- UPaSb₄ [P4mm]: r²SCAN+rVV10 energy above hull 0.0 meV/atom, cohesive energy 4.59 eV/atom, states at Fermi level 0.69 per eV per atom, unenhanced Sommerfeld coefficient 9.78 mJ/(mol K²), density 9.68 g/cm³, formation energy with spin-orbit coupling -0.602 eV/atom
- Sn₂LaSr [Pmc2₁]: DFT-r2SCAN energy above hull 43 meV/atom, cohesive energy 3.88 eV/atom, states at Fermi level 0.62 per eV per atom, unenhanced Sommerfeld coefficient 5.84 mJ/(mol K²), density 5.80 g/cm³, formation energy with spin-orbit coupling -0.817 eV/atom
- Ti3PtC [Imma]: DFT-r2SCAN energy above hull 0.0 meV/atom, cohesive energy 6.41 eV/atom, states at Fermi level 0.33 per eV per atom, unenhanced Sommerfeld coefficient 3.90 mJ/(mol K²), density 8.21 g/cm³, formation energy with spin-orbit coupling -0.941 eV/atom
- CuNiCa₂ [Amm2]: DFT-r2SCAN energy above hull 30 meV/atom, cohesive energy 3.26 eV/atom, states at Fermi level 0.41 per eV per atom, unenhanced Sommerfeld coefficient 3.88 mJ/(mol K²), density 3.74 g/cm³
- Pd₇MnAs₂Te₂ [I4/mmm]: DFT-r2SCAN energy above hull 45 meV/atom, cohesive energy 3.89 eV/atom, states at Fermi level 0.38 per eV per atom, unenhanced Sommerfeld coefficient 10.7 mJ/(mol K²), density 8.83 g/cm³, formation energy with spin-orbit coupling -0.371 eV/atom
- AuSc₄GeO [Cmcm]: DFT-r2SCAN energy above hull 78 meV/atom, cohesive energy 5.25 eV/atom, states at Fermi level 0.53 per eV per atom, unenhanced Sommerfeld coefficient 8.68 mJ/(mol K²), density 6.05 g/cm³, formation energy with spin-orbit coupling -1.514 eV/atom
- LiKSe₂ [I-42d]: r²SCAN+rVV10 energy above hull 115 meV/atom, cohesive energy 3.00 eV/atom, states at Fermi level 0.14 per eV per atom, unenhanced Sommerfeld coefficient 1.28 mJ/(mol K²), density 3.01 g/cm³
- MoRu₂Si [P4/mmm]: DFT-r2SCAN energy above hull 0.0 meV/atom, cohesive energy 6.10 eV/atom, states at Fermi level 0.52 per eV per atom, unenhanced Sommerfeld coefficient 4.84 mJ/(mol K²), density 10.09 g/cm³
- RhSe₂ [Pnma]: DFT-r2SCAN energy above hull 0.0 meV/atom, cohesive energy 4.02 eV/atom, states at Fermi level 0.16 per eV per atom, unenhanced Sommerfeld coefficient 1.11 mJ/(mol K²), density 7.34 g/cm³ [lab value: RhSe2 (pyrite, Pa-3): density = 8.012 g/cm³ (powder, X-ray density)]
- PuPa₄O₁₀ [R-3m]: DFT-r2SCAN energy above hull 12 meV/atom, cohesive energy 7.66 eV/atom, states at Fermi level 0.43 per eV per atom, unenhanced Sommerfeld coefficient 15.2 mJ/(mol K²), density 10.79 g/cm³, formation energy with spin-orbit coupling -3.864 eV/atom
- Bi₄ScLa₂Ca [P2/m]: r²SCAN+rVV10 energy above hull 77 meV/atom, cohesive energy 4.16 eV/atom, states at Fermi level 0.46 per eV per atom, unenhanced Sommerfeld coefficient 8.72 mJ/(mol K²), density 7.52 g/cm³, formation energy with spin-orbit coupling -1.040 eV/atom
- Au₈Ni₄Ba [I4/mmm]: DFT-r2SCAN energy above hull 114 meV/atom, cohesive energy 3.81 eV/atom, states at Fermi level 0.54 per eV per atom, unenhanced Sommerfeld coefficient 16.4 mJ/(mol K²), density 14.55 g/cm³, formation energy with spin-orbit coupling -0.120 eV/atom
- In₅Ni₂Zr₂Hf₂ [P2/m]: DFT-r2SCAN energy above hull 33 meV/atom, cohesive energy 4.56 eV/atom, states at Fermi level 0.46 per eV per atom, unenhanced Sommerfeld coefficient 12.1 mJ/(mol K²), density 9.24 g/cm³, formation energy with spin-orbit coupling -0.432 eV/atom
- Li4Eu3Bi4 [Immm]: r²SCAN+rVV10 energy above hull 0.0 meV/atom, cohesive energy 3.07 eV/atom, states at Fermi level 0.34 per eV per atom, unenhanced Sommerfeld coefficient 8.9 mJ/(mol K²), density 7.69 g/cm³, formation energy with spin-orbit coupling -0.891 eV/atom
- PtTiBa [P4/nmm]: DFT-r2SCAN energy above hull 113 meV/atom, cohesive energy 4.79 eV/atom, states at Fermi level 1.24 per eV per atom, unenhanced Sommerfeld coefficient 8.73 mJ/(mol K²), density 7.94 g/cm³, formation energy with spin-orbit coupling -0.657 eV/atom
- Zn₃Rh₁₂Cr [P4/mmm]: DFT-r2SCAN energy above hull 62 meV/atom, cohesive energy 4.71 eV/atom, states at Fermi level 0.99 per eV per atom, unenhanced Sommerfeld coefficient 37.3 mJ/(mol K²), density 11.31 g/cm³